Calculated properties

* Ag2CdSiTe4 in I-42m, tetragonal: r2SCAN cell volume 505.1 Å³, number of atoms in the cell 16, volume per atom 31.57 Å³
* CrSeI in Pmmn, orthorhombic: r²SCAN+rVV10 cell volume (6 atoms) 164.5 Å³
* K2Pb2O3 in I2_13, cubic: vdW-DF3-opt2 cell volume (28 atoms) 588.7 Å³, volume per atom 21.02 Å³
* AgScSe2 in R-3m, rhombohedral: LDA cell volume (hexagonal axes, 12 atoms) 296.9 Å³, volume per atom 24.74 Å³